* ScCoIr2Ga4 (R-3m): DFT-r2SCAN Fermi-level density of states g(EF) in the presence of SOC 0.48 per eV per atom